First-principles data

sanguite (KCuCl3) by HSE06 => calculated direct band gap 2.97 eV
CaLuAgS3 (No. 12) by PBEsol => calculated direct band gap 0.59 eV
RbVCl3 (No. 194) by HSE06 => calculated direct band gap 4.44 eV, mass density 3.00 g/cc
cubic Na3PSe4 (No. 217) by HSE06 => calculated direct band gap 2.09 eV
BaMgTeSe (No. 186) by HSEsol => calculated direct band gap 3.14 eV, mass density 4.32 g/cc
AuCrTeSe (No. 160) by HSE06 => calculated direct band gap 1.77 eV, mass density 7.40 g/cc
Zn4MnTe5 (No. 82) by HSE06 => calculated direct band gap 2.54 eV
Bi2InSe4Cl (No. 160) by HSE06 => calculated direct band gap 1.50 eV